La₂H₂ClI₃ in P3m1, trigonal, on the lattice of Y2H2ClI3
functional: HSE06+BSE
remark: doubtful
binding energy of the lowest direct exciton: 0.471 eV
energy of the lowest bright exciton: 3.318 eV
refractive index at 589 nm with excitons: 2.521

BaAs₂P in C2/m, monoclinic
functional: r²SCAN+rVV10 shifted to the HSE06 gap
calculated onset above band gap: 0.70 eV
onset of direct absorption at 10 per μm: 1.97 eV
direct absorption at 589 nm: 17 per μm
efficiency of an ideal solar cell 0.5 μm thick by direct absorption: 14.3 %

BiSc(PO₄)₂ in P3̄m1, trigonal
functional: DFT-r2SCAN
mean electron mass: 2.00 m_e

DyRh2Zn20 in Fd-3m
functional: DFT-r2SCAN
states at the Fermi level: 0.24 per eV per atom

Sr₂PdAg₃Ga₄ in P4̄m2, tetragonal
functional: DFT-r2SCAN
energy of formation: -0.41 eV/atom

Au(001) on Hf-ended SrHfO3(101) (orthorhombic perovskite structure)
functional: r²SCAN+rVV10
spacing: 2.29 Å

AgGeSiP3 in Cm, P on Si's site
functional: r²SCAN with HSE06 band edges
transition level above valence band (0/-1): 0.11 eV
transition level below conduction band (0/-1): 0.20 eV

Ca2HfO4 in Pbca, at 300 K
functional: DFT-r2SCAN
cubic forces at classical thermal displacements percent of harmonic: 15
four phonon percent of heat carrying phonons scattering: 6
tunnelling percent of conductivity: 11

Bi₃InSe₆ in Cm, monoclinic, germanium-on-bismuth substitution (site 1 of 3), 1 in 9
functional: rVV10
remark: doubtful: the moment doesn't fit the electron count, so bands are partly filled on this k-mesh
net spin moment of the cell: 0.555 μB
largest spin moment on one atom: 0.062 μB

La₅As₂O₁₀Cl in C2/m, monoclinic
functional: DFT-HSE06
calculated band gap: 4.54 eV

Mn₂Ga₂Se₅ in P3̄m1, trigonal, two-dimensional (2D) nanosheet, 1 layer
functional: rVV10
remark: not the ground state
cleavage energy: 0.35 J/m2

SrMgGa₂ in Pnma, orthorhombic
functional: DFT-r2SCAN
wavelength (dip in reflectance): 690 nm
reflectance (dip in reflectance): 47 %